r2SCAN+rVV10 run on Cs2PaI8 (space group C2/m) finished: total spin moment M_spin with spin–orbit coupling (SOC) = 0.05 μB per formula unit
r2SCAN+rVV10 run on Ca₆Sb₂PS (space group P2₁/c) finished: total spin moment M_spin with spin–orbit coupling (SOC) = 1.00 μB per formula unit
r²SCAN run on Zr₂AuGa (space group P4/mmm) finished: total spin moment M_spin with spin–orbit coupling (SOC) = 0.00 μB per formula unit
r2SCAN+rVV10 run on BaSrAu (space group P3m1) finished: total spin moment M_spin with spin–orbit coupling (SOC) = 0.16 μB per formula unit
r²SCAN run on Bi4F15 (space group R-3c) finished: total spin moment M_spin with spin–orbit coupling (SOC) = 0.59 μB per formula unit
r²SCAN run on WNi₁₂Ga₃ (space group P4/mmm) finished: total spin moment M_spin with spin–orbit coupling (SOC) = 1.19 μB per formula unit
r2SCAN+rVV10 run on Sr₆PdBi₂ (space group P6̄2m) finished: total spin moment M_spin with spin–orbit coupling (SOC) = 0.57 μB per formula unit
r²SCAN run on Ag₃PtF₈ (space group C222) finished: total spin moment M_spin with spin–orbit coupling (SOC) = 0.91 μB per formula unit